Simulation summary

Q: What does PBE give for VZr2N3 in #164 (remark: doubtful)?
A: The cell volume (Z = 1) is 66.07 Å³ and the volume per atom is 11.01 Å³.

Q: What does HSE06 give for Pd2InSb in Fm-3m?
A: The cell volume is 294.1 Å³, the number of formula units Z is 4 and the volume per atom is 18.38 Å³.

Task: estimate the optB88-vdW result for Ca2La2Pd2CuAg in Cm.
Answer: cell volume (16 atoms) 398.0 Å³

Q: What does PBEsol give for Ni2TaSi2 in #139?
A: The cell volume (10 atoms) is 125.9 Å³ and the volume per atom is 12.59 Å³.

Q: What does optB86b-vdW give for Ge2BrCl3 in P21/m?
A: The cell volume (12 atoms) is 314.4 Å³ and the volume per atom is 26.20 Å³.

Q: What does SevenNet-0 (machine-learned potential) give for SrSiOSe2 in P212121?
A: The cell volume is 490.2 Å³, the number of atoms in the cell is 20 and the volume per atom is 24.51 Å³.

Task: estimate the rev-vdW-DF2 result for ZrIn2Br6 in #148.
Answer: cell volume (hexagonal axes) 869.2 Å³ and number of atoms in the cell 27

Task: estimate the PBEsol result for Zr8Ge7MoO32 in #82.
Answer: cell volume 1005 Å³ and number of formula units Z 2

Task: estimate the LAK result for Mg2ZnP2 in P3m1.
Answer: cell volume 92.45 Å³, number of atoms in the cell 5 and volume per atom 18.49 Å³

Q: What does LDA give for ZrMoP in P-62m?
A: The cell volume (9 atoms) is 138.5 Å³.

Q: What does rVV10 give for Ga2B4N5As in #156?
A: The cell volume (12 atoms) is 131.2 Å³.

Q: What does vdW-DF-cx give for Ta2NiAl3 in P63/mmc?
A: The cell volume (Z = 2) is 175.7 Å³ and the volume per atom is 14.64 Å³.